Computed values

[derived from a calculation of effective masses (r2SCAN on HSE06+D3's structure, without spin-orbit coupling)] Zn₂P₂Se₆ (#148): r2SCAN hole effective mass averaged in the layer plane = 0.47 mₑ